Simulation summary

r2SCAN+D3(BJ) run on LaSc2Br3At6 (Cm) finished: Br-site bond length averaged over the 3 nearest neighbours = 2.916 Å